{"formula": "AuGe3Te4", "sg": "Imm2, orthorhombic", "xc": "r2SCAN+rVV10", "Im ε_inter at ħω = 0.5 eV": 52, "Im ε_inter at ħω = 0.75 eV": 65, "Im ε_inter at ħω = 1 eV": 62, "Im ε_inter at ħω = 1.25 eV": 75, "Im ε_inter at ħω = 1.5 eV": 68, "Im ε_inter at ħω = 2 eV": 36}
{"formula": "Ta4AuGaC2", "sg": "P-6m2, hexagonal", "xc": "r2SCAN", "Im ε_inter at ħω = 0.5 eV": 32, "Im ε_inter at ħω = 0.75 eV": 41, "Im ε_inter at ħω = 1 eV": 44, "Im ε_inter at ħω = 1.25 eV": 35, "Im ε_inter at ħω = 1.5 eV": 28, "Im ε_inter at ħω = 2 eV": 21}
{"formula": "ZrCu2Zn9", "sg": "I4_1/amd, tetragonal", "xc": "r2SCAN", "Im ε_inter at ħω = 0.5 eV": 77, "Im ε_inter at ħω = 0.75 eV": 48, "Im ε_inter at ħω = 1 eV": 42, "Im ε_inter at ħω = 1.25 eV": 33, "Im ε_inter at ħω = 1.5 eV": 31, "Im ε_inter at ħω = 2 eV": 27}
{"formula": "Ca5AgGa4", "sg": "P4/mmm, tetragonal", "xc": "r2SCAN", "Im ε_inter at ħω = 0.5 eV": 52, "Im ε_inter at ħω = 0.75 eV": 27, "Im ε_inter at ħω = 1 eV": 17, "Im ε_inter at ħω = 1.25 eV": 15, "Im ε_inter at ħω = 1.5 eV": 18, "Im ε_inter at ħω = 2 eV": 8.6}
{"formula": "Ni2Rh4GaAl", "sg": "P4/mmm", "xc": "r2SCAN", "Im ε_inter at ħω = 3 eV": 13, "Im ε_inter at ħω = 5 eV": 5.7}
{"formula": "Heusler Ru2MnGa", "xc": "r2SCAN", "Im ε_inter at ħω = 3 eV": 23, "Im ε_inter at ħω = 5 eV": 8.1}
{"formula": "Hf3InC2 MAX phase", "xc": "r2SCAN", "Im ε_inter at ħω = 0.5 eV": 36, "Im ε_inter at ħω = 0.75 eV": 30, "Im ε_inter at ħω = 1 eV": 21, "Im ε_inter at ħω = 1.25 eV": 16, "Im ε_inter at ħω = 1.5 eV": 17, "Im ε_inter at ħω = 2 eV": 17}
{"formula": "Ca3CuAu", "sg": "C2/m, monoclinic", "xc": "r2SCAN", "Im ε_inter at ħω = 0.5 eV": 82, "Im ε_inter at ħω = 0.75 eV": 49, "Im ε_inter at ħω = 1 eV": 29, "Im ε_inter at ħω = 1.25 eV": 22, "Im ε_inter at ħω = 1.5 eV": 15, "Im ε_inter at ħω = 2 eV": 6.8}
{"formula": "YSn3", "sg": "I4/mmm, tetragonal", "xc": "r2SCAN", "Im ε_inter at ħω = 0.5 eV": 98, "Im ε_inter at ħω = 0.75 eV": 73, "Im ε_inter at ħω = 1 eV": 64, "Im ε_inter at ħω = 1.25 eV": 55, "Im ε_inter at ħω = 1.5 eV": 33, "Im ε_inter at ħω = 2 eV": 23}
{"formula": "Ca2Rh3AlSi4", "sg": "P-4m2", "xc": "r2SCAN", "Im ε_inter at ħω = 3 eV": 8.0, "Im ε_inter at ħω = 5 eV": 6.2}
{"formula": "Y4IrPd3", "sg": "P4/mmm, tetragonal", "xc": "r2SCAN", "Im ε_inter at ħω = 3 eV": 6.4, "Im ε_inter at ħω = 5 eV": 10}
{"formula": "Ag3BO3", "sg": "P6_3/mmc, hexagonal", "xc": "r2SCAN+rVV10", "Im ε_inter at ħω = 3 eV": 2.7, "Im ε_inter at ħω = 5 eV": 2.7}